C₁₂H₈Br₂O [Ccc2] / r²SCAN+rVV10 / electric field gradient V_zz at O 17.6 ×10²¹ V/m² / O-site field-gradient asymmetry parameter 0.65 / O quadrupolar coupling magnitude 10.9 MHz / highest O NQR frequency 3.05 MHz / electric field gradient V_zz at Br 75.5 ×10²¹ V/m² / Br-site field-gradient asymmetry parameter 0.08
TiPO₄ [Pnma] / r²SCAN+U / electric field gradient V_zz at Ti 2.00 ×10²¹ V/m² / Ti-site field-gradient asymmetry parameter 0.62 / Ti quadrupolar coupling magnitude 11.9 MHz / highest Ti NQR frequency 2.45 MHz / electric field gradient V_zz at P -1.51 ×10²¹ V/m² / P-site field-gradient asymmetry parameter 0.96
YNi₂Te₃ [P2₁/m] / r2SCAN / electric field gradient V_zz at Y -4.39 ×10²¹ V/m² / Y-site field-gradient asymmetry parameter 0.68
Hf₃MnRh₂ [P4/mmm] / r2SCAN / electric field gradient V_zz at Mn 1.75 ×10²¹ V/m² / Mn-site field-gradient asymmetry parameter 0.00 / Mn quadrupolar coupling magnitude 14.0 MHz / highest Mn NQR frequency 4.19 MHz / electric field gradient V_zz at Rh -3.74 ×10²¹ V/m² / Rh-site field-gradient asymmetry parameter 0.00
Y₆Si₂PSe₃ [C2/m] / r2SCAN / electric field gradient V_zz at Si 0.11 ×10²¹ V/m² / Si-site field-gradient asymmetry parameter 0.04 / electric field gradient V_zz at P 0.59 ×10²¹ V/m² / P-site field-gradient asymmetry parameter 0.88
CaCd₂F₆ [P4₂/mnm] / r2SCAN / electric field gradient V_zz at Ca 2.51 ×10²¹ V/m² / Ca-site field-gradient asymmetry parameter 0.33 / Ca quadrupolar coupling magnitude 2.47 MHz / highest Ca NQR frequency 0.524 MHz / electric field gradient V_zz at Cd 5.63 ×10²¹ V/m² / Cd-site field-gradient asymmetry parameter 0.21
RbInVBr₆ [P3̄1c] / r²SCAN+U+rVV10 / electric field gradient V_zz at Br -21.0 ×10²¹ V/m² / Br-site field-gradient asymmetry parameter 0.92 / Br quadrupolar coupling magnitude 156 MHz / highest Br NQR frequency 88.5 MHz
La₂YSnN [P4/mmm] / r²SCAN+rVV10 / electric field gradient V_zz at Sn -7.63 ×10²¹ V/m² / Sn-site field-gradient asymmetry parameter 0.00 / electric field gradient V_zz at N 0.94 ×10²¹ V/m² / N-site field-gradient asymmetry parameter 0.00 / N quadrupolar coupling magnitude 0.464 MHz / highest N NQR frequency 0.348 MHz
Ca₂Pd₃SnGe₄ [P4̄m2] / r2SCAN / electric field gradient V_zz at Ca 1.83 ×10²¹ V/m² / Ca-site field-gradient asymmetry parameter 0.15 / Ca quadrupolar coupling magnitude 1.81 MHz / highest Ca NQR frequency 0.386 MHz / electric field gradient V_zz at Sn -6.61 ×10²¹ V/m² / Sn-site field-gradient asymmetry parameter 0.00
Ba₂RuIr₃O₁₂ [Cm] / r2SCAN / electric field gradient V_zz at Ru 2.37 ×10²¹ V/m² / Ru quadrupolar coupling magnitude 26.3 MHz / highest Ru NQR frequency 7.86 MHz
Dy₃Co₁₁B₄ [P6/mmm] / r2SCAN / electric field gradient V_zz at B -0.26 ×10²¹ V/m² / B-site field-gradient asymmetry parameter 0.00 / B quadrupolar coupling magnitude 0.259 MHz / highest B NQR frequency 0.129 MHz
Rb2MgZnCl6 [R-3m] / r²SCAN+rVV10 / electric field gradient V_zz at Zn -0.086 ×10²¹ V/m² / Zn-site field-gradient asymmetry parameter 0.00 / Zn quadrupolar coupling magnitude 0.254 MHz / highest Zn NQR frequency 0.076 MHz
V₃RuIr₆ [P2₁/m] / r2SCAN / electric field gradient V_zz at Ru -3.40 ×10²¹ V/m² / Ru quadrupolar coupling magnitude 37.8 MHz / highest Ru NQR frequency 11.0 MHz
Hf₃TiZn₂ [P4/mmm] / r2SCAN / electric field gradient V_zz at Ti 3.40 ×10²¹ V/m² / Ti-site field-gradient asymmetry parameter 0.00 / Ti quadrupolar coupling magnitude 20.3 MHz / highest Ti NQR frequency 4.35 MHz / electric field gradient V_zz at Zn -1.08 ×10²¹ V/m² / Zn-site field-gradient asymmetry parameter 0.00
BaEuI2Br2 [P2/c] / r²SCAN+rVV10 / electric field gradient V_zz at Ba 2.30 ×10²¹ V/m² / Ba-site field-gradient asymmetry parameter 0.88 / Ba quadrupolar coupling magnitude 13.1 MHz / highest Ba NQR frequency 7.35 MHz / electric field gradient V_zz at Eu -5.67 ×10²¹ V/m² / Eu-site field-gradient asymmetry parameter 0.22
SrFePtO₆ [P312] / r2SCAN / electric field gradient V_zz at Sr -6.62 ×10²¹ V/m² / Sr-site field-gradient asymmetry parameter 0.11 / Sr quadrupolar coupling magnitude 48.8 MHz / highest Sr NQR frequency 8.13 MHz / electric field gradient V_zz at Fe 2.25 ×10²¹ V/m² / Fe-site field-gradient asymmetry parameter 0.35